First-principles data

Within r2SCAN, Rh₂GaAs (space group P2₁/c) is found to have a volume of the unit cell of 245.3 Å³ and a number of atoms in the cell of 16.

ScGe (space group Cmcm) was studied in PBEsol, where its conventional cell volume (Z = 4) equals 148.6 Å³.

Within SevenNet-l3i5 (machine-learned potential), ScPb2BiO6 (space group Amm2) is found to have a cell volume (Z = 2) of 307.5 Å³ and a volume per atom of 15.37 Å³.

Within r2SCAN+rVV10, CsCl-type RuSi (space group Pm-3m) is found to have a cell volume (Z = 1) of 24.60 Å³.

Within r2SCAN, Ti₃S₄ (space group P6₃/m) is found to have a unit-cell volume of 265.3 Å³ and a number of formula units Z of 2.

Within r2SCANh, CsDyCdSe₃ (space group Cmcm) is found to have a volume of the conventional unit cell of 766.1 Å³ and a number of atoms in the cell of 24.

Mg₂TiIn₄ (space group Cmmm) was studied in r2SCAN, where its unit cell volume (14 atoms) equals 308.6 Å³ and its volume per atom equals 22.04 Å³.

FrAt (space group Pm-3m) was studied in PBEsol, where its unit cell volume equals 102.0 Å³, its number of atoms in the cell equals 2 and its volume per atom equals 51.00 Å³.

Within PBEsol, InGa₃Al₂N₆ (space group C222) is found to have a volume of the unit cell (24 atoms) of 280.1 Å³.

Within SevenNet-0 (machine-learned potential), BaMgFeH₆ (space group F-43m) is found to have a cell volume (Z = 4) of 388.4 Å³ and a volume per atom of 10.79 Å³.

MgCdZnSe₃ (space group R3m) was studied in PBEsol, where its unit-cell volume (hexagonal axes, 18 atoms) equals 459.0 Å³.

Within PBEsol, SnSe (space group P6₃mc) is found to have a volume of the unit cell (Z = 2) of 131.6 Å³.

HgNbS₂ (space group P6₃/mmc) was studied in r2SCAN+rVV10, where its unit-cell volume (8 atoms) equals 166.8 Å³.

Within LDA, FeBN₂ (space group P-3m1) is found to have a cell volume of 76.04 Å³ and a number of atoms in the cell of 8.

Within r2SCAN, Na₂MgP₂O₇ (space group R32) is found to have a conventional cell volume (hexagonal axes, Z = 3) of 480.6 Å³.

Within r2SCAN, Li₂ZnGa (space group F-43m) is found to have a cell volume of 227.7 Å³ and a number of atoms in the cell of 16.

HfTi₂C₂ (space group P6₃/mmc) was studied in PBEsol, where its unit cell volume (10 atoms) equals 131.4 Å³ and its volume per atom equals 13.14 Å³.

Within MACE-MPA-0 (machine-learned potential), RbP₃ (space group I4/mcm) (remark: doubtful: it relaxed to a cell whose proportions differ from the given one's by over 8%) is found to have a volume of the conventional unit cell (Z = 4) of 513.1 Å³.

Within SevenNet-0 (machine-learned potential), CuAsSe₂ (space group R3m) (remark: doubtful: it relaxed to a cell whose proportions differ from the given one's by over 8%) is found to have a conventional cell volume (hexagonal axes, 12 atoms) of 297.6 Å³.

Within PBEsol, Sr₂SnSiO₆ (space group P2₁) is found to have a unit-cell volume of 303.8 Å³, a number of formula units Z of 2 and a volume per atom of 15.19 Å³.

Within SevenNet-l3i5 (machine-learned potential), RbInSeS (space group P2/m) is found to have a volume of the unit cell of 223.3 Å³ and a number of formula units Z of 2.

Within HSE06, Co₃P₂O₈ (space group P-1) (remark: doubtful: the cell isn't fully relaxed) is found to have a conventional cell volume of 148.2 Å³, a number of atoms in the cell of 13 and a volume per atom of 11.40 Å³.

Rb2Be8AsP5 (space group P2/m) was studied in r2SCAN, where its volume of the unit cell equals 265.0 Å³, its number of atoms in the cell equals 16 and its volume per atom equals 16.56 Å³.

Within PET-OMAD-S (machine-learned potential), GeSi₅ (space group P2/m) is found to have a unit cell volume (Z = 2) of 245.0 Å³.

Within r2SCAN+rVV10, ε-Bi₂O₃ (space group Pccn) is found to have a cell volume of 346.4 Å³ and a number of atoms in the cell of 20.

Within SCAN, MgSe (space group R3m) is found to have a unit cell volume (hexagonal axes, 18 atoms) of 468.5 Å³ and a volume per atom of 26.03 Å³.

MnFe₂PtGe₂ (space group P3m1) was studied in PBEsol, where its unit cell volume equals 78.78 Å³ and its number of atoms in the cell equals 6.

Within r2SCAN, NaHCl2 (space group Pnnm) is found to have a volume of the conventional unit cell (Z = 2) of 164.3 Å³.

Ga₄TeSe₃ (space group R3m) was studied in HSE06+D3, where its cell volume (hexagonal axes) equals 1272 Å³ and its number of formula units Z equals 6.

Within r2SCAN, ε-Au₃In is found to have a volume of the conventional unit cell (8 atoms) of 147.4 Å³.

Within PBEsol, TiNb₂CN₂ (space group P3m1) is found to have a cell volume of 61.89 Å³ and a number of atoms in the cell of 6.

Within PBEsol, Ru₃Si (space group Fm-3m) is found to have a unit-cell volume (Z = 4) of 211.8 Å³.